First-principles data

According to r2SCAN with HSE06 band edges, Nb replacing W in ZnWN2 (P6_3/mmc, hexagonal) has an acceptor ionization energy (0/−1) of 0.01 eV and a trap depth Ec − Et (0/−1) of 0.95 eV. At the PBEsol level, Ca3MgO (Pm-3m) shows a softest optical mode frequency at q = 0 (negative if unstable) of 152.6 cm-1. According to r2SCAN+rVV10, Na2ThSnTe4 (P2/m, monoclinic) has an effective mass of holes at 4° to the ab-plane normal of 0.38 m_0, a b-axis hole mass mh,b of 0.76 m_0 and a m* of holes at 4° from the a-axis of 2.0 m_0. At the HSE12 level, Fr2WOCl5 (I4mm, tetragonal) (+3% biaxial strain in the (001) plane) (remark: doubtful: the average over energy may be far from the value at the Fermi level itself, and can even change the other way) shows a D(E) averaged from about 0.2 eV below to about 0.2 eV above EF of 0.530 states/eV per atom. At the r2SCAN level, TlBa7(BO3)6 (R-3) shows a B–O nearest-neighbor distance of 1.37 Å, a Tl–O nearest-neighbor distance of 2.28 Å and a Ba–O nearest-neighbor distance of 2.67 Å. At the r2SCAN+U level, Ca2NiMnCm2O8 (Cm) shows a calculated direct band gap of 1.90 eV and a calculated Eg (with SOC) of 1.70 eV. According to r2SCAN+rVV10, NbHTe2 (R3m) has an in-plane electron mass of 0.50 m_0, a me* (DOS) of 1.6 m_0, an effective DOS Nc (T = 300 K) of 5.3e+19 cm⁻³, an energy separation to the next conduction band of 0.92 eV, a valence-band hole effective mass of 0.61 m_0 and a density-of-states mass md* for holes of 1.9 m_0. At the LDA level, CsRbOsO4 (C2, monoclinic) shows an electron band mass of 2.55 m_0. According to r2SCAN, Ti3Ta2Co2 (C2/m, monoclinic) has a saturation magnetisation μ_0M_s of 0.060 T and a DOS spin polarization at EF of -2 %. At the HSE06 with spin–orbit coupling level, electrons as charge carriers in Sc2Ti2O7 (C2/m, monoclinic) shows a Seebeck coefficient at 300 K and a carrier concentration of 1e+18 cm⁻³ of -721 μV K⁻¹, a Seebeck coefficient at 300 K and a carrier concentration of 1e+19 cm⁻³ of -523 μV K⁻¹, a Seebeck coefficient at 300 K and a carrier concentration of 1e+20 cm⁻³ of -328 μV K⁻¹ and a Seebeck coefficient at 300 K and a carrier concentration of 1e+21 cm⁻³ of -153 μV K⁻¹. At the r2SCAN level, Ba2ZnIn3 (Cm, monoclinic) shows a stiffness matrix element C11 of 65.0 GPa, a stiffness matrix element C12 of 18.1 GPa, a stiffness matrix element C13 of 14.4 GPa, a stiffness matrix element C22 of 70.0 GPa, a stiffness matrix element C23 of 21.1 GPa and a stiffness matrix element C33 of 65.1 GPa. At the r2SCAN level, Li2PaNpO6 (R-3, rhombohedral) shows a conduction-band effective mass parallel to the ab plane of 13 m_0 and a conduction-band effective mass along c of 15 m_0.